DFT results

* orthorhombic C$_4$H$_{16}$Cl$_6$N$_2$Sn (Pnnm): r2SCAN+rVV10 volume of the conventional unit cell 726.7 Å³, number of atoms in the cell 58
* rhombohedral ZrTi$_2$MnO$_6$ (R3): DFT-PBEsol (remark: doubtful) cell volume (hexagonal axes) 329.8 Å³, number of atoms in the cell 30
* cubic Fe$_3$CrTe$_4$ (P$\bar{4}$3m): DFT-PBEsol volume of the conventional unit cell 180.8 Å³, number of formula units Z 1
* cubic TiRaS$_3$ (Pm$\bar{3}$m): r2SCAN+rVV10 unit cell volume 113.4 Å³, number of atoms in the cell 5, volume per atom 22.68 Å³
* Zr5Pt2In4 (Pnma): DFT (r2SCAN) conventional cell volume (44 atoms) 919.6 Å³, volume per atom 20.90 Å³
* Cu2InAlS2Se2 (P1): rev-vdW-DF2 unit cell volume 174.7 Å³, number of formula units Z 1
* trigonal FeTiB$_2$O$_6$ (P$\bar{3}$1c): r2SCAN+U unit-cell volume (20 atoms) 188.8 Å³
* monoclinic C$_8$H$_{14}$CuN$_4$O$_8$ (P2$_1$/c): r2SCAN+rVV10 conventional cell volume 623.0 Å³, number of formula units Z 2, volume per atom 8.900 Å³
* tetragonal Ta$_8$Ca$_2$O$_{11}$ (I4/mmm): DFT (r2SCAN) unit-cell volume (Z = 2) 541.8 Å³, volume per atom 12.90 Å³
* InAl2Ga3N6 (Cm): MACE-MPA-0 (machine-learned potential) unit cell volume 287.3 Å³, number of atoms in the cell 24
* cubic InCu$_4$Tm (F$\bar{4}$3m): DFT-PBE volume of the conventional unit cell (Z = 4) 374.2 Å³
* monoclinic K$_2$S$_2$O$_5$ (P2$_1$/m): r2SCAN+rVV10 cell volume V (18 atoms) 304.4 Å³
* orthorhombic InAg$_2$ (Cmcm): DFT-PBEsol cell volume 219.5 Å³, number of formula units Z 4
* trigonal ZrHfY (P3m1): DFT-PBEsol volume of the conventional unit cell 72.70 Å³, number of formula units Z 1, volume per atom 24.23 Å³
* tetragonal Hg$_2$CdZnTe$_4$ (P$\bar{4}$2m): vdW-DF3-opt2 unit cell volume 270.6 Å³, number of atoms in the cell 8
* LiPbNO (R3m): DFT (r2SCAN) unit-cell volume (hexagonal axes, 12 atoms) 175.4 Å³